r2SCAN predicts that double perovskite barium ytterbium niobate has an E_above_hull of 0.0 meV atom⁻¹, an atomisation energy per atom of 6.26 eV/atom, a density of 7.13 g cm⁻³ and an E_form (SOC) of -3.316 eV/atom.

r2SCAN gives BiGaPd₂Ti₂ (I4̄2d, No. 122) an E_above_hull of 36 meV atom⁻¹, an atomisation energy per atom of 4.29 eV/atom, a density of 8.46 g cm⁻³ and an E_form (SOC) of -0.482 eV/atom.